V₃FeRu₂ (Cmmm, orthorhombic); DFT (r2SCAN); formation energy relative to the convex hull: 68 meV per atom; cohesive energy E_c: 5.45 eV/atom; N(E_F): 0.77 per eV per atom; bare electronic specific heat coefficient γ: 10.92 mJ/(mol K²); crystallographic density D_x: 8.75 g cm⁻³
BaLa₂ScO₅ (Immm, orthorhombic); DFT (r2SCAN); formation energy relative to the convex hull: 58 meV per atom; cohesive energy E_c: 6.55 eV/atom; N(E_F): 0.16 per eV per atom; bare electronic specific heat coefficient γ: 3.33 mJ/(mol K²); crystallographic density D_x: 6.16 g cm⁻³
Ba2Sr3Ag4 (P21/c); DFT (r2SCAN); formation energy relative to the convex hull: 4 meV per atom; cohesive energy E_c: 2.58 eV/atom; N(E_F): 0.64 per eV per atom; bare electronic specific heat coefficient γ: 13.59 mJ/(mol K²); crystallographic density D_x: 5.03 g cm⁻³
VMoCr2 (Fm-3m); DFT (r2SCAN); formation energy relative to the convex hull: 115 meV per atom; cohesive energy E_c: 4.27 eV/atom; N(E_F): 0.44 per eV per atom; bare electronic specific heat coefficient γ: 4.12 mJ/(mol K²); crystallographic density D_x: 7.88 g cm⁻³
Y₆Mg₂₃Ge (Fm-3m, cubic); DFT (r2SCAN); formation energy relative to the convex hull: 0.0 meV per atom; cohesive energy E_c: 2.43 eV/atom; N(E_F): 0.53 per eV per atom; bare electronic specific heat coefficient γ: 37.2 mJ/(mol K²); crystallographic density D_x: 2.64 g cm⁻³
SrFeRhP₂ (I-4m2, tetragonal); DFT (r2SCAN); formation energy relative to the convex hull: 45 meV per atom; cohesive energy E_c: 4.64 eV/atom; N(E_F): 0.82 per eV per atom; bare electronic specific heat coefficient γ: 9.70 mJ/(mol K²); crystallographic density D_x: 5.65 g cm⁻³
MnPtAl (P63/mmc); DFT (r2SCAN); formation energy relative to the convex hull: 0.0 meV per atom; cohesive energy E_c: 5.00 eV/atom; N(E_F): 0.31 per eV per atom; bare electronic specific heat coefficient γ: 2.19 mJ/(mol K²); crystallographic density D_x: 10.3 g cm⁻³; E_form (SOC): -0.811 eV/atom
Fe₂Co₄AlSi (R-3m, rhombohedral); DFT (r2SCAN); formation energy relative to the convex hull: 0.0 meV per atom; cohesive energy E_c: 4.99 eV/atom; N(E_F): 0.16 per eV per atom; bare electronic specific heat coefficient γ: 2.96 mJ/(mol K²); crystallographic density D_x: 7.50 g cm⁻³
La₆BiSe₃S₂ (C2/m, monoclinic); r2SCAN+rVV10; formation energy relative to the convex hull: 48 meV per atom; cohesive energy E_c: 5.65 eV/atom; N(E_F): 0.55 per eV per atom; bare electronic specific heat coefficient γ: 15.5 mJ/(mol K²); crystallographic density D_x: 6.52 g cm⁻³; E_form (SOC): -2.129 eV/atom
Hf₂SnP (P6₃/mmc, hexagonal); DFT (r2SCAN); formation energy relative to the convex hull: 55 meV per atom; cohesive energy E_c: 5.73 eV/atom; N(E_F): 0.71 per eV per atom; bare electronic specific heat coefficient γ: 6.64 mJ/(mol K²); crystallographic density D_x: 10.27 g cm⁻³; E_form (SOC): -0.895 eV/atom
LaMn4Am3O12 (Pm); r2SCAN+U; formation energy relative to the convex hull: 15 meV per atom; N(E_F): 0.05 per eV per atom; bare electronic specific heat coefficient γ: 2.6 mJ/(mol K²); crystallographic density D_x: 8.81 g cm⁻³; E_form (SOC): -2.810 eV/atom
La₄PS₃ (Pm-3m, cubic); r2SCAN+rVV10; formation energy relative to the convex hull: 0.0 meV per atom; cohesive energy E_c: 6.05 eV/atom; N(E_F): 0.45 per eV per atom; bare electronic specific heat coefficient γ: 8.56 mJ/(mol K²); crystallographic density D_x: 5.49 g cm⁻³